DFT results

Calculations on Be5Co (F-43m, cubic) with r2SCAN yield an intraband plasma frequency of 5.03 eV, a r.m.s. Fermi speed of 4.29 ×10⁵ m/s, a resistivity–mean free path product (ρλ) of 8.87 ×10⁻¹⁶ Ω m² and a transport spin polarization of -2 %.

With HSE06, we obtain for AgMgSr2 (R3m, rhombohedral) a ΔEf of -0.11 eV atom⁻¹.